First-principles data

CHf2Te (R3m, No. 160); r2SCAN; occupied Te 5p band center relative to the Fermi level -4.56 eV